Computed values

We ran r2SCAN on Y3Ni7Si2 (R-3m) and found that its V/N is 14.5 Å³/atom.